Crystal & Symmetry & Functional & Result \\
\hline
Zr2NbSb & P4/mmm & PET-OMat-S (machine-learned potential) & unit cell volume 85.02 Å³; number of formula units Z 1; volume per atom 21.26 Å³ \\
Ir4Ge3Si & Pm & r2SCAN & unit cell volume (8 atoms) 122.2 Å³; volume per atom 15.28 Å³ \\
CoCu & R-3m & MEAM (force field) & unit cell volume (hexagonal axes, 6 atoms) 69.65 Å³; volume per atom 11.61 Å³ \\
Na2GaH5 & P4/mmm & LDA & unit cell volume 91.16 Å³; number of formula units Z 1 \\
Hf2SSe3 & P3m1 & MACE-MPA-0+D3(BJ) (machine-learned potential) & unit cell volume 139.9 Å³; number of formula units Z 1; volume per atom 23.32 Å³ \\
Ba3Nb2TiO9 & P-3m1 & MACE-MPA-0 (machine-learned potential) & unit cell volume 209.5 Å³; number of atoms in the cell 15 \\
Ga3N2As & P3m1 & WC & unit cell volume 89.95 Å³; number of formula units Z 1; volume per atom 14.99 Å³ \\
Ga5H9 & I4mm & LDA & unit cell volume (28 atoms) 392.7 Å³ \\
Zr3NbO8 & Pmm2 & PBEsol & unit cell volume (Z = 1) 130.9 Å³ \\
WS2 & P-3m1 & GFN1-xTB (tight binding) & unit cell volume 48.80 Å³; number of atoms in the cell 3 \\
MgTaNbO6 & P-421m & r2SCAN & unit cell volume 205.2 Å³; number of atoms in the cell 18 \\
LiMnO2 & P21/c & r2SCAN+U+rVV10 & unit cell volume 141.4 Å³; number of formula units Z 4 \\